Computed values

Within r2SCAN + spin-orbit coupling, holes in trigonal AgTaTeO6 (P-31c) (remark: The undoped crystal's own electrons and holes change the coefficient by 10 μV/K or more up to 10¹⁹ per cm³ at 900 K, and the second set's often at heavier doping and lower temperature too. Those values, of which some even have their sign reversed, hang on the gap, and on giving electrons and holes the same relaxation time. r2SCAN usually makes a gap too narrow. HSE06 gives these bands a gap of 2.26 eV) is found to have a S (900 K, doping 1e+19 cm⁻³) of 572 μV/K, a S (900 K, doping 1e+20 cm⁻³) of 422 μV/K and a S (900 K, doping 1e+21 cm⁻³) of 225 μV/K.
Holes in akimotoite (MgSiO3) (R-3) was studied in HSE06 + spin-orbit coupling, where its S (900 K, doping 1e+18 cm⁻³) equals 903 μV/K, its S (900 K, doping 1e+19 cm⁻³) equals 705 μV/K, its S (900 K, doping 1e+20 cm⁻³) equals 507 μV/K and its S (900 K, doping 1e+21 cm⁻³) equals 309 μV/K.
Electrons in monoclinic CdCN3H6I3 (Cc) was studied in r2SCAN + spin-orbit coupling, where its S (900 K, doping 1e+18 cm⁻³) equals -561 μV/K, its S (900 K, doping 1e+19 cm⁻³) equals -365 μV/K, its S (900 K, doping 1e+20 cm⁻³) equals -192 μV/K and its S (900 K, doping 1e+21 cm⁻³) equals -82 μV/K.
Within HSE06 + spin-orbit coupling, holes in monoclinic SrTi(AsO4)2 (C2/m) is found to have a S (900 K, doping 1e+18 cm⁻³) of 810 μV/K, a S (900 K, doping 1e+19 cm⁻³) of 612 μV/K, a S (900 K, doping 1e+20 cm⁻³) of 413 μV/K and a S (900 K, doping 1e+21 cm⁻³) of 217 μV/K.
Within r2SCAN + spin-orbit coupling, electrons in triclinic LaCuW2O8 (P-1) (remark: The undoped crystal's own electrons and holes change the coefficient by 10 μV/K or more up to 10¹⁸ per cm³ at 900 K, and the second set's often at heavier doping and lower temperature too. Those values hang on the gap, and on giving electrons and holes the same relaxation time. r2SCAN usually makes a gap too narrow. HSE06 gives these bands a gap of 2.64 eV) is found to have a S (900 K, doping 1e+18 cm⁻³) of -706 μV/K, a S (900 K, doping 1e+19 cm⁻³) of -562 μV/K, a S (900 K, doping 1e+20 cm⁻³) of -363 μV/K and a S (900 K, doping 1e+21 cm⁻³) of -159 μV/K.
Holes in rhombohedral AgBiTe2 (R-3m) was studied in r2SCAN + spin-orbit coupling (remark: The undoped crystal's own electrons and holes change the coefficient by 10 μV/K or more up to 10²⁰ per cm³ at 300 K, up to 10²⁰ at 600 K and up to 10²¹ at 900 K, and the second set's often at heavier doping and lower temperature too. Those values hang on the overlap, and on giving electrons and holes the same relaxation time. r2SCAN can close a real gap. HSE06 gives these bands a gap of 0.15 eV), where its S (900 K, doping 1e+18 cm⁻³) equals 18 μV/K, its S (900 K, doping 1e+19 cm⁻³) equals 22 μV/K, its S (900 K, doping 1e+20 cm⁻³) equals 62 μV/K and its S (900 K, doping 1e+21 cm⁻³) equals 123 μV/K.
Within HSE06 + spin-orbit coupling, electrons in orthorhombic CaO2 (Pna21) is found to have a S (900 K, doping 1e+18 cm⁻³) of -853 μV/K, a S (900 K, doping 1e+19 cm⁻³) of -655 μV/K, a S (900 K, doping 1e+20 cm⁻³) of -456 μV/K and a S (900 K, doping 1e+21 cm⁻³) of -259 μV/K.
Within HSE06 + spin-orbit coupling, holes in Na3RhCl6 (P-31c) (remark: The holes are so heavy that they may hop rather than move in bands, which the calculation assumes) is found to have a S (900 K, doping 1e+18 cm⁻³) of 833 μV/K, a S (900 K, doping 1e+19 cm⁻³) of 634 μV/K, a S (900 K, doping 1e+20 cm⁻³) of 436 μV/K and a S (900 K, doping 1e+21 cm⁻³) of 237 μV/K.
Electrons in monoclinic CaAlH5 (P21/c) was studied in HSE06 + spin-orbit coupling, where its S (900 K, doping 1e+18 cm⁻³) equals -598 μV/K, its S (900 K, doping 1e+19 cm⁻³) equals -400 μV/K and its S (900 K, doping 1e+20 cm⁻³) equals -208 μV/K.
Within HSE06 + spin-orbit coupling, holes in alpha-Li7VN4 is found to have a S (900 K, doping 1e+18 cm⁻³) of 677 μV/K, a S (900 K, doping 1e+19 cm⁻³) of 479 μV/K, a S (900 K, doping 1e+20 cm⁻³) of 286 μV/K and a S (900 K, doping 1e+21 cm⁻³) of 129 μV/K.
Within HSE06 + spin-orbit coupling, holes in hexagonal K3ScSi2O7 (P63/mmc) is found to have a S (900 K, doping 1e+18 cm⁻³) of 758 μV/K, a S (900 K, doping 1e+19 cm⁻³) of 560 μV/K, a S (900 K, doping 1e+20 cm⁻³) of 363 μV/K and a S (900 K, doping 1e+21 cm⁻³) of 184 μV/K.
Electrons in orthorhombic Ca3Al2Ge2 (Immm) was studied in HSE06 + spin-orbit coupling, where its S (900 K, doping 1e+18 cm⁻³) equals -3 μV/K, its S (900 K, doping 1e+19 cm⁻³) equals -3 μV/K, its S (900 K, doping 1e+20 cm⁻³) equals -3 μV/K and its S (900 K, doping 1e+21 cm⁻³) equals 0 μV/K.
Electrons in MgCd4S5 (R3m) was studied in r2SCAN + spin-orbit coupling, where its S (900 K, doping 1e+18 cm⁻³) equals -426 μV/K, its S (900 K, doping 1e+19 cm⁻³) equals -234 μV/K and its S (900 K, doping 1e+20 cm⁻³) equals -80 μV/K.
Holes in normal spinel MgGa2O4 was studied in HSE06 + spin-orbit coupling, where its S (900 K, doping 1e+18 cm⁻³) equals 921 μV/K, its S (900 K, doping 1e+19 cm⁻³) equals 722 μV/K, its S (900 K, doping 1e+20 cm⁻³) equals 524 μV/K and its S (900 K, doping 1e+21 cm⁻³) equals 325 μV/K.
Within HSE06 + spin-orbit coupling, electrons in fluornatrocoulsellite (Na3CaMg3AlF14) is found to have a S (900 K, doping 1e+18 cm⁻³) of -560 μV/K, a S (900 K, doping 1e+19 cm⁻³) of -363 μV/K and a S (900 K, doping 1e+20 cm⁻³) of -176 μV/K.
Electrons in tetragonal AgAl3As2Se2 (P-4m2) was studied in HSE06 + spin-orbit coupling, where its S (900 K, doping 1e+18 cm⁻³) equals -532 μV/K, its S (900 K, doping 1e+19 cm⁻³) equals -344 μV/K, its S (900 K, doping 1e+20 cm⁻³) equals -197 μV/K and its S (900 K, doping 1e+21 cm⁻³) equals -100 μV/K.
Within r2SCAN + spin-orbit coupling, holes in monoclinic La4Te3S4 (C2/m) is found to have a S (900 K, doping 1e+18 cm⁻³) of 744 μV/K, a S (900 K, doping 1e+19 cm⁻³) of 545 μV/K, a S (900 K, doping 1e+20 cm⁻³) of 347 μV/K and a S (900 K, doping 1e+21 cm⁻³) of 147 μV/K.
Within HSE06 + spin-orbit coupling, holes in trigonal SrV2O6 (P-31m) is found to have a S (900 K, doping 1e+18 cm⁻³) of 855 μV/K, a S (900 K, doping 1e+19 cm⁻³) of 657 μV/K, a S (900 K, doping 1e+20 cm⁻³) of 459 μV/K and a S (900 K, doping 1e+21 cm⁻³) of 265 μV/K.
Within HSE06 + spin-orbit coupling, electrons in monoclinic Cu2CdGeSe3S (Cm) is found to have a S (900 K, doping 1e+18 cm⁻³) of -381 μV/K, a S (900 K, doping 1e+19 cm⁻³) of -200 μV/K and a S (900 K, doping 1e+20 cm⁻³) of -101 μV/K.
Within HSE06 + spin-orbit coupling, electrons in tetragonal ZnSnAs2 (P-4m2) is found to have a S (900 K, doping 1e+18 cm⁻³) of -288 μV/K, a S (900 K, doping 1e+19 cm⁻³) of -250 μV/K and a S (900 K, doping 1e+20 cm⁻³) of -117 μV/K.
Within HSE06 + spin-orbit coupling, holes in orthorhombic SrGa2B2O7 (Cmcm) is found to have a S (900 K, doping 1e+18 cm⁻³) of 858 μV/K, a S (900 K, doping 1e+19 cm⁻³) of 659 μV/K, a S (900 K, doping 1e+20 cm⁻³) of 461 μV/K and a S (900 K, doping 1e+21 cm⁻³) of 263 μV/K.
Within HSE06 + spin-orbit coupling, holes in hexagonal RbMo3Se3 (P63/m) is found to have a S (900 K, doping 1e+18 cm⁻³) of -4 μV/K, a S (900 K, doping 1e+19 cm⁻³) of -4 μV/K and a S (900 K, doping 1e+20 cm⁻³) of -6 μV/K.
Within HSE06 + spin-orbit coupling, electrons in orthorhombic Rb2Zn3S4 (Ibam) is found to have a S (900 K, doping 1e+18 cm⁻³) of -468 μV/K, a S (900 K, doping 1e+19 cm⁻³) of -274 μV/K and a S (900 K, doping 1e+20 cm⁻³) of -112 μV/K.
Holes in hexagonal Sr3Co(CN)3 (P63/m) was studied in HSE06 + spin-orbit coupling, where its S (900 K, doping 1e+18 cm⁻³) equals 815 μV/K, its S (900 K, doping 1e+19 cm⁻³) equals 618 μV/K, its S (900 K, doping 1e+20 cm⁻³) equals 420 μV/K and its S (900 K, doping 1e+21 cm⁻³) equals 217 μV/K.
Within HSE06 + spin-orbit coupling, electrons in orthorhombic Ta2NbO7F (Cmmm) is found to have a S (900 K, doping 1e+18 cm⁻³) of -648 μV/K, a S (900 K, doping 1e+19 cm⁻³) of -450 μV/K, a S (900 K, doping 1e+20 cm⁻³) of -259 μV/K and a S (900 K, doping 1e+21 cm⁻³) of -88 μV/K.
Electrons in monoclinic Ba2SnTe2S2 (P21/m) was studied in r2SCAN + spin-orbit coupling (remark: The undoped crystal's own electrons and holes change the coefficient by 10 μV/K or more up to 10¹⁸ per cm³ at 900 K, and the second set's often at heavier doping and lower temperature too. Those values hang on the gap, and on giving electrons and holes the same relaxation time. r2SCAN usually makes a gap too narrow. HSE06 gives these bands a gap of 1.30 eV), where its S (900 K, doping 1e+18 cm⁻³) equals -558 μV/K, its S (900 K, doping 1e+19 cm⁻³) equals -391 μV/K, its S (900 K, doping 1e+20 cm⁻³) equals -209 μV/K and its S (900 K, doping 1e+21 cm⁻³) equals -86 μV/K.
Holes in cubic ZrRh3B (Pm-3m) was studied in r2SCAN + spin-orbit coupling (remark: The undoped crystal's own electrons and holes change the coefficient by 10 μV/K or more up to 10²⁰ per cm³ at 300 K, up to 10²⁰ at 600 K and up to 10²¹ at 900 K, and the second set's often at heavier doping and lower temperature too. Those values, of which some even have their sign reversed, hang on the overlap, and on giving electrons and holes the same relaxation time. r2SCAN can close a real gap. HSE06 gives these bands no gap), where its S (900 K, doping 1e+18 cm⁻³) equals 6 μV/K, its S (900 K, doping 1e+19 cm⁻³) equals 8 μV/K, its S (900 K, doping 1e+20 cm⁻³) equals 32 μV/K and its S (900 K, doping 1e+21 cm⁻³) equals 129 μV/K.
Within r2SCAN + spin-orbit coupling, electrons in alpha-CaZn2(PO4)2 is found to have a S (900 K, doping 1e+18 cm⁻³) of -555 μV/K, a S (900 K, doping 1e+19 cm⁻³) of -358 μV/K and a S (900 K, doping 1e+20 cm⁻³) of -173 μV/K.
Electrons in orthorhombic SrNbO2N (Ima2) was studied in HSE06 + spin-orbit coupling, where its S (900 K, doping 1e+18 cm⁻³) equals -611 μV/K, its S (900 K, doping 1e+19 cm⁻³) equals -415 μV/K, its S (900 K, doping 1e+20 cm⁻³) equals -236 μV/K and its S (900 K, doping 1e+21 cm⁻³) equals -132 μV/K.
Within HSE06 + spin-orbit coupling, holes in cubic MgO2 is found to have a S (900 K, doping 1e+18 cm⁻³) of 881 μV/K, a S (900 K, doping 1e+19 cm⁻³) of 682 μV/K, a S (900 K, doping 1e+20 cm⁻³) of 484 μV/K and a S (900 K, doping 1e+21 cm⁻³) of 287 μV/K.
Electrons in tetragonal Ga2Te5 (I4/m) was studied in HSE06 + spin-orbit coupling, where its S (900 K, doping 1e+18 cm⁻³) equals -655 μV/K, its S (900 K, doping 1e+19 cm⁻³) equals -458 μV/K, its S (900 K, doping 1e+20 cm⁻³) equals -271 μV/K and its S (900 K, doping 1e+21 cm⁻³) equals -123 μV/K.
Within r2SCAN + spin-orbit coupling, holes in cubic LuN (Fm-3m) (remark: The undoped crystal's own electrons and holes change the coefficient by 10 μV/K or more up to 10¹⁹ per cm³ at 300 K, up to 10²⁰ at 600 K and up to 10²⁰ at 900 K, and the second set's often at heavier doping and lower temperature too. Those values, of which some even have their sign reversed, hang on the gap, and on giving electrons and holes the same relaxation time. r2SCAN usually makes a gap too narrow) is found to have a S (900 K, doping 1e+18 cm⁻³) of -85 μV/K, a S (900 K, doping 1e+19 cm⁻³) of -55 μV/K, a S (900 K, doping 1e+20 cm⁻³) of 160 μV/K and a S (900 K, doping 1e+21 cm⁻³) of 106 μV/K.